Computed values

Sr6RhGa2 (P-62m, No. 189) by r²SCAN => wavelength (dip in reflectance) 410 nm, reflectance (dip in reflectance) 36 %
orthorhombic dicalcium silicide, electron transport by HSE06 with spin–orbit coupling => highest power factor over relaxation time (with a coefficient of at least 100 microvolt per K, 300 K) 4.0 ×10¹⁰ W/(m K² s)
CdSnBi2 (Fm-3m, No. 225) by LDA (VWN) => density of states within about 0.2 eV of the Fermi level 0.591 states/eV per atom, mean Fermi velocity 8.413 10⁵ m/s
CsTl2CeF6 (P2_1/c, No. 14) by r2SCAN+U => energy above hull 62 meV/atom, density 5.79 g/cm³
NH4Cd2F5 (Pmmn, No. 59) by HSE06 => calculated least direct gap 6.04 eV, calculated band gap with spin-orbit coupling 5.76 eV
ScGaIn2S6 (Pm, No. 6) by v2-sregTM => calculated band gap 1.70 eV
La4Al2O9 (P2_1/c, No. 14), (011)-oriented surface, O termination above O and 2 Al, from the bulk band edges by HSE06 => surface electron affinity 0.72 eV
Fe4Ti2O9 (Cc, No. 9) by HSE06 => calculated band gap 1.54 eV
YCoBN (P4/nmm) by r²SCAN => volume 11.2 Å³ per atom
NiAu2AgIn (P3m1, No. 156) by PET-OMat-S (machine-learned potential) => lowest optical phonon at the zone centre (negative if imaginary) 60.30 cm⁻¹
Zr4GeC3 (P6_3/mmc, No. 194) by r²SCAN => absorption of a small sphere in water (400 to 700 nm) 16 μm²/μm³, absorption of a small sphere in water (700 to 1350 nm) 5.5 μm²/μm³
Ba2MgSeO6 (Fm-3m, No. 225) by PBEsol => shear modulus (Hill average) 80.89 GPa, Young's modulus (Hill average) 200.9 GPa, elastic constant C11 203.9 GPa, elastic constant C12 92.63 GPa, elastic constant C44 103.9 GPa, Poisson's ratio (Hill average) 0.242
Al3P2As (I-4m2) by PBEsol => lowest optical phonon at the zone centre (negative if imaginary) 101.8 cm⁻¹, mean electronic relative permittivity 8.741, long-wavelength refractive index (mean over directions) 2.957
CsRbH2Br4 (I422, No. 97), with the lattice vectors of CsRbH2Cl4 by PBEsol => calculated band gap 4.61 eV
CuCdO2 (P2/c, No. 13) by r2SCAN+U => bulk modulus 146 GPa
La5GaSe8 (I-4, No. 82), hole carriers by HSE06 with spin–orbit coupling => highest power factor over relaxation time (300 K) 9.7 ×10¹⁰ W/(m K² s), highest power factor over relaxation time (600 K) 20 ×10¹⁰ W/(m K² s), highest power factor over relaxation time (900 K) 25 ×10¹⁰ W/(m K² s)